CaY2CBi (P4/mmm) / r²SCAN / wavelength of the reflectance dip 560 nm / R at the reflectance dip 30 %